| Crystal | Space group | System | Functional | Average surface energy [J m-2] | Mean surface stress (fxx + fyy)/2 (tension positive) [N/m] |
|---|---|---|---|---|---|
| V₁₀Si₆C | P3̄1m | (0001) face, 2 V termination above V₃Si₃ and, on the other side, V₃Si₃ termination above V₂C | DFT (r2SCAN) | 2.30 | 1.4 |